r2SCAN run on TiW7 (R-3m) (remark: metallic, and in good metals electrons carry most of the heat) finished: B/G = 2.11, compressional wave velocity = 5.21 km s⁻¹, transverse elastic wave velocity vt = 2.81 km s⁻¹, average sound speed v_avg = 3.13 km s⁻¹, T_Debye = 371 K, minimum lattice thermal conductivity = 0.95 W m-1 K-1
rVV10 run on C₁₀H₂₀MgO₁₂ (P-1), under 1 GPa finished: CBM effective mass = 1.98 m_e